Computed values

According to GGA-PBEsol, monoclinic AlAsO$_4$ [P2/c] has a minimum optical phonon frequency ω$_{min}$ at the Γ point (imaginary modes negative) of 224.0 cm⁻¹, a relative permittivity ε$_r$ (electronic contribution, averaged over directions) of 4.081 and a directionally averaged long-wavelength refractive index of 2.020. Experiment gives AlAsO4 (trigonal, P3121) a refractive index of 1.596 (at 589.6 nm).